Simulation summary

C15 CaAl2 by MS2 → bulk modulus 60 GPa [measured: bulk modulus 47 GPa]